Calculated properties

Compound, Symmetry, Theory, Result
Cu₈Zn₂Al, Immm, r²SCAN, electric field gradient (EFG) Vzz at zinc nuclei -2.71 ×10²¹ V/m²; asymmetry parameter η of the Zn EFG tensor 0.29; modulus of the zinc nuclear quadrupole coupling e²Qq/h 8.01 MHz; highest Zn NQR frequency 2.36 MHz; electric field gradient (EFG) Vzz at aluminum nuclei -0.69 ×10²¹ V/m²; asymmetry parameter η of the Al EFG tensor 0.46
LaNiGe₂, Cmcm, r²SCAN, plasma energy ħω_p 4.19 eV; rms electron group velocity at EF 5.36 ×10⁵ m/s; figure of merit ρ0λ 16.0 ×10⁻¹⁶ Ω m²; minimum plasma energy ħω_p 3.24 eV; largest principal plasma frequency 4.64 eV; electrical resistivity times electron mean free path (ρ·λ) for transport along the best axis 13.0 ×10⁻¹⁶ Ω m²
Rb₂HgTeS, P2₁/m, r²SCAN+rVV10, hole effective mass along the b axis 0.20 mₑ; hole effective mass at 2° from the c axis 3.0 mₑ; mh* (2° from a*) 6.9 mₑ
Cr₆CN₃, P1, r²SCAN, elastic stiffness constant C24 -22.8 GPa; elastic stiffness constant C25 7.3 GPa; elastic stiffness constant C26 8.1 GPa; elastic stiffness constant C34 -20.5 GPa; elastic stiffness constant C35 14.2 GPa; elastic stiffness constant C36 5.5 GPa